Simulation summary

| Formula | Space group | Case | Functional | Hole eff. mass (directional harmonic avg.) [m_e] |
|---|---|---|---|---|
| Ag$_{3}$S$_{4}$TlZr | P$\bar{4}$3m, #215 | (001) in-plane biaxial strain of -1% | LAK | 0.852 |